Co3V2O10 in R-3m, double counting: following, kelvin: 600; PBEsol+DMFT at 600 K, paramagnetic; DMFT-calculated electronic gap of the paramagnet: 0.0 eV; DFT+DMFT mass enhancement factor: 1.5; γ per formula unit (DMFT): 45.8 mJ/(mol K²); maximum single-axis long-lived local moment of the paramagnetic phase from DMFT: 0.4 μB; maximum instantaneous local moment along a single axis (DMFT): 1.26 μB
CaMoO₃ in R3̄c, double counting: following, kelvin: 600; PBEsol+DMFT at 600 K, paramagnetic; DMFT-calculated electronic gap of the paramagnet: 0.0 eV; DFT+DMFT mass enhancement factor: 2.0; γ per formula unit (DMFT): 15.1 mJ/(mol K²); maximum single-axis long-lived local moment of the paramagnetic phase from DMFT: 0.9 μB; maximum instantaneous local moment along a single axis (DMFT): 1.89 μB
VO in P63/mmc, double counting: following, kelvin: 600; PBEsol+DMFT at 600 K, paramagnetic; DMFT-calculated electronic gap of the paramagnet: 1.3 eV; maximum single-axis long-lived local moment of the paramagnetic phase from DMFT: 2.8 μB; maximum instantaneous local moment along a single axis (DMFT): 2.89 μB
CoF3 in Cmmm, double counting: following, kelvin: 600; PBEsol+DMFT at 600 K, paramagnetic; DMFT-calculated electronic gap of the paramagnet: 3.9 eV; maximum single-axis long-lived local moment of the paramagnetic phase from DMFT: 3.8 μB; maximum instantaneous local moment along a single axis (DMFT): 3.82 μB
manganese(II) oxide in F4̄3m, double counting: following, kelvin: 600; PBEsol+DMFT at 600 K, paramagnetic; DMFT-calculated electronic gap of the paramagnet: 2.1 eV; maximum single-axis long-lived local moment of the paramagnetic phase from DMFT: 4.8 μB; maximum instantaneous local moment along a single axis (DMFT): 4.81 μB; vs expt.: MnO (Fm-3m): band gap = 3.7 eV
Co₂Rh₄ZnGa in R3̄m, double counting: fixed, kelvin: 600; PBEsol+DMFT at 600 K with a fixed double counting, paramagnetic; DMFT-calculated electronic gap of the paramagnet: 0.0 eV; maximum single-axis long-lived local moment of the paramagnetic phase from DMFT: 1.9 μB; maximum instantaneous local moment along a single axis (DMFT): 2.06 μB
YCo₃H₂ in R3̄m; PBEsol+DMFT at 600 K with a fixed double counting, paramagnetic; DMFT-calculated electronic gap of the paramagnet: 0.0 eV; DFT+DMFT mass enhancement factor: 1.9; γ per formula unit (DMFT): 33.0 mJ/(mol K²); maximum instantaneous local moment along a single axis (DMFT): 1.56 μB; maximum single-axis long-lived local moment of the paramagnetic phase from DMFT: 0.6 μB
L21 Co₂ZrGa, double counting: fixed, kelvin: 600; PBEsol+DMFT at 600 K with a fixed double counting, paramagnetic; DMFT-calculated electronic gap of the paramagnet: 0.0 eV; DFT+DMFT mass enhancement factor: 1.9; γ per formula unit (DMFT): 27.8 mJ/(mol K²); maximum single-axis long-lived local moment of the paramagnetic phase from DMFT: 0.4 μB; maximum instantaneous local moment along a single axis (DMFT): 1.46 μB